Calculations on PtPdCo2 (space group Cmmm) with DFT (LDA) yield a net moment of 4.34 μB/formula unit.
With DFT-PBE, we obtain for L12 MnNi3 (space group Pm-3m) a net moment of 4.80 μB/formula unit.
Calculations on Mn3Hg (space group P-4m2) with DFT (r2SCAN) yield a net moment of 0.00 μB/formula unit.
With DFT (r2SCAN), we obtain for ScU4N5 (space group R-3m) a net moment of 0.00 μB/formula unit.
Calculations on LaBC5 (space group I-4m2) with DFT (r2SCAN) yield a net moment of 0.00 μB/formula unit.
With DFT (r2SCAN), we obtain for TiNb4Mo3 (space group Pmmm) a net moment of 0.00 μB/formula unit.
Calculations on MnB2 (space group Immm) with DFT (r2SCAN) yield a net moment of 0.35 μB/formula unit.
With r2SCAN-L, we obtain for ZnFeSe2 (space group P-4m2) (remark: not the ground state) a net moment of 4.00 μB/formula unit.